Computed values

r²SCAN+rVV10 gives C16H16N2 in Cc, no. 9 an energy above the convex hull of 178 meV/atom, a cohesive energy of the solid of 5.01 eV/atom and a theoretical density of 1.30 g/cc.